First-principles data

Crystal & Symmetry & Functional & Bulk modulus B [GPa] \\
\hline
trigonal Mn$_{3}$Al$_{3}$Si$_{2}$N$_{8}$ & P3m1, #156 & r²SCAN & 193 \\
cubic V$_{6}$AuGa & Pm$\bar{3}$, #200 & r²SCAN & 148 \\
cubic CaRhGe$_{3}$ & Pm$\bar{3}$n, #223 & r²SCAN & 99 \\
monoclinic Hf$_{8}$HgZn$_{2}$C$_{6}$Bi & P2$_{1}$/m, #11 & r²SCAN & 146 \\
Zr5Ge3 & P63/mcm & r²SCAN & 129 \\
CdPdSeO6 & P-31c & r²SCAN+rVV10 & 146 \\
SrLaNi2As2 & P-3m1 & r²SCAN & 86 \\
hexagonal Tl$_{3}$Hf$_{2}$Zr$_{4}$N$_{4}$ & P$\bar{6}$m2, #187 & r²SCAN & 148 \\
rhombohedral Y$_{2}$W$_{2}$O$_{7}$ & R3m, #160 & r²SCAN & 181 \\
PN2H & P212121 & r²SCAN & 67 \\
orthorhombic Sc$_{6}$Ir$_{5}$Cu & Immm, #71 & r²SCAN & 163 \\
Ru5Ir & P-62m & HSE & 375 \\